DFT results

compound; symmetry; theory; result
InSn2Te4; I-42d; r²SCAN+rVV10; ρλ along the worst axis 48.1 ×10⁻¹⁶ Ω m²
Fe₁₄RhIr; P4/mmm; r²SCAN; "ρλ along the worst axis 11.0 ×10⁻¹⁶ Ω m²; spin polarization of the current 40 %"
Ru4Al3Ge; Pmmm; r²SCAN; ρλ along the worst axis 8.33 ×10⁻¹⁶ Ω m²
Y₇Ge₃N₂; Cmmm; r²SCAN; ρλ along the worst axis 23.9 ×10⁻¹⁶ Ω m²
LaPt₃Ga₄; P4/mmm; r²SCAN; ρλ along the worst axis 19.7 ×10⁻¹⁶ Ω m²
HfRhGe; Pnma; r²SCAN; ρλ along the worst axis 22.3 ×10⁻¹⁶ Ω m²
PrRhSi₂; Cmcm; r²SCAN; ρλ along the worst axis 33.7 ×10⁻¹⁶ Ω m²
Ag₆InGa₁₂; R-3m; r²SCAN; ρλ along the worst axis 17.5 ×10⁻¹⁶ Ω m²
CeU₂O₆; Immm; r²SCAN+U; "ρλ along the worst axis 226 ×10⁻¹⁶ Ω m²; spin polarization of the current 100 %"
La₃GeS₂; P-3m1; r²SCAN+rVV10; ρλ along the worst axis 28.4 ×10⁻¹⁶ Ω m²
Am₂Ti₃O₈; C2/m; r²SCAN+U; "ρλ along the worst axis 768 ×10⁻¹⁶ Ω m²; spin polarization of the current 100 %"
Mg3Pt12Al; P4/mmm; r²SCAN; ρλ along the worst axis 11.7 ×10⁻¹⁶ Ω m²
ZrNi₄Ga₃; R-3m; r²SCAN; ρλ along the worst axis 11.7 ×10⁻¹⁶ Ω m²
TiPS; Immm; r²SCAN; ρλ along the worst axis 286 ×10⁻¹⁶ Ω m²
WCo₃; Pmmn; r²SCAN; ρλ along the worst axis 23.8 ×10⁻¹⁶ Ω m²
Sc₂MgTiC; P4/mmm; r²SCAN; ρλ along the worst axis 41.8 ×10⁻¹⁶ Ω m²